## tetragonal BaLa$_2$O$_5$Pt (space group P4/mbm), temperature: 300, mass of: Ba, mass: 40.0
Boltzmann equation in r2SCAN, with Ba's mass set to 40 results
share of κ$_{lat}$ due to interband phonon tunnelling at 300 K (r2SCAN, Boltzmann equation, mass substitution on one element): 16.00 %
r2SCAN BTE 4ph share of heat-carrying phonon scattering at T = 300 K with mass substitution on one element: 10.0 %
κ-weighted median phonon MFP at 300 K with mass substitution on one element (Boltzmann transport, r2SCAN meta-GGA): 9.0 nm
κ$_{ph}$,a (300 K, r2SCAN BTE, modified mass for one atomic species): 2.55 W m⁻¹ K⁻¹
b-axis lattice thermal conductivity at 300 K (BTE, r2SCAN) with the atomic mass of one element changed: 2.55 W m⁻¹ K⁻¹
κ$_L$ along c at 300 K (r2SCAN BTE, mass of one atomic species changed): 3.16 W m⁻¹ K⁻¹

## Pt2HfO6 (space group P-31m), temperature: 300, mass of: Hf, mass: 48.0
Boltzmann equation in r2SCAN, with Hf's mass set to 48 results
share of κ$_{lat}$ due to interband phonon tunnelling at 300 K (r2SCAN, Boltzmann equation, mass substitution on one element): 1.00 %
r2SCAN BTE 4ph share of heat-carrying phonon scattering at T = 300 K with mass substitution on one element: 2.0 %
κ-weighted median phonon MFP at 300 K with mass substitution on one element (Boltzmann transport, r2SCAN meta-GGA): 92.3 nm
κ$_{ph}$,a (300 K, r2SCAN BTE, modified mass for one atomic species): 42.85 W m⁻¹ K⁻¹
b-axis lattice thermal conductivity at 300 K (BTE, r2SCAN) with the atomic mass of one element changed: 42.85 W m⁻¹ K⁻¹
κ$_L$ along c at 300 K (r2SCAN BTE, mass of one atomic species changed): 25.56 W m⁻¹ K⁻¹

## triclinic N$_5$Na$_3$Si$_3$ (space group P-1), temperature: 300, mass of: Si, mass: 142.4
Boltzmann equation in r2SCAN, with Si's mass set to 142.4 results
share of κ$_{lat}$ due to interband phonon tunnelling at 300 K (r2SCAN, Boltzmann equation, mass substitution on one element): 3.85 %
r2SCAN BTE 4ph share of heat-carrying phonon scattering at T = 300 K with mass substitution on one element: 7.3 %
κ-weighted median phonon MFP at 300 K with mass substitution on one element (Boltzmann transport, r2SCAN meta-GGA): 80.5 nm
κ$_{ph}$,a (300 K, r2SCAN BTE, modified mass for one atomic species): 9.82 W m⁻¹ K⁻¹
b-axis lattice thermal conductivity at 300 K (BTE, r2SCAN) with the atomic mass of one element changed: 6.71 W m⁻¹ K⁻¹
κ$_L$ along c at 300 K (r2SCAN BTE, mass of one atomic species changed): 9.22 W m⁻¹ K⁻¹

## rhombohedral B$_3$LaO$_9$Ra$_3$ (space group R-3), temperature: 300, mass of: Ra, mass: 137.3
Boltzmann equation in r2SCAN, with Ra's mass set to 137.3 results
share of κ$_{lat}$ due to interband phonon tunnelling at 300 K (r2SCAN, Boltzmann equation, mass substitution on one element): 32.13 %
r2SCAN BTE 4ph share of heat-carrying phonon scattering at T = 300 K with mass substitution on one element: 13.9 %
κ-weighted median phonon MFP at 300 K with mass substitution on one element (Boltzmann transport, r2SCAN meta-GGA): 15.6 nm
κ$_{ph}$,a (300 K, r2SCAN BTE, modified mass for one atomic species): 1.00 W m⁻¹ K⁻¹
b-axis lattice thermal conductivity at 300 K (BTE, r2SCAN) with the atomic mass of one element changed: 1.00 W m⁻¹ K⁻¹
κ$_L$ along c at 300 K (r2SCAN BTE, mass of one atomic species changed): 1.11 W m⁻¹ K⁻¹